First-principles data

With DFT-PBEsol, we obtain for ZrTiHfN3 [Imm2, no. 44] a lowest Γ-point phonon frequency excluding acoustic modes (imaginary reported as negative) of 152.8 1/cm, a total EPC strength λ of 0.792 and an electron MFP at 300 K of 3.941 nm.

Calculations on CdIn2SiN4 [I-42m] with DFT-PBEsol yield a calculated energy band gap of 0.4 eV.

With DFT-r2SCAN, we obtain for Rh3Al5 [Cmmm, no. 65] an unscreened intraband plasma energy of 4.81 eV, a minimum unscreened ħω_p over polarizations of 4.01 eV, an energy of the lowest-lying plasmon of 19.52 eV, a solar-weighted absorptance of an optically thick sample of 46 %, a luminous transmittance of a 10 nm thick film of 31 % and a hyperbolic bandwidth of 0.00 eV.

With r2SCAN+rVV10, we obtain for Hg3As4O12Cl2 [R-3, no. 148] an enthalpy of formation of -1.1 eV atom⁻¹.

Calculations on MnS2 [P-3m1, no. 164] (at T = 300 K) with r2SCAN+rVV10 yield a phonon frequency below which 50% of the heat is carried for a grain size of 100 nm of 117 1/cm and a phonon frequency below which 90% of the heat is carried for a grain size of 100 nm of 191 1/cm.

With DFT-r2SCAN, we obtain for BaSn3O4 [P-62c, no. 190] (at T = 300 K) a phonon thermal conductivity in the a direction inside one 100 nm grain of 1.1 W/m·K, a b-axis lattice thermal conductivity of a single 100 nm grain of 1.1 W/m·K and an intragranular κ_lat along the c axis (grain size 100 nm) of 4.8 W/m·K.

Calculations on holes in BaHf(PO4)2 [P-3m1, no. 164] with HSE06 + spin-orbit coupling (remark: The holes are so heavy that they may hop rather than move in bands, which the calculation assumes) yield a Seebeck coefficient α for a doping density of 1e+18/cm³ at 600 K of 858 μV K⁻¹, a Seebeck coefficient α for a doping density of 1e+19/cm³ at 600 K of 659 μV K⁻¹, a Seebeck coefficient α for a doping density of 1e+20/cm³ at 600 K of 461 μV K⁻¹ and a Seebeck coefficient α for a doping density of 1e+21/cm³ at 600 K of 262 μV K⁻¹.

Calculations on the (001) surface of VF2 [Pbcn] with DFT-r2SCAN yield a surface formation energy of 0.9 J m-2.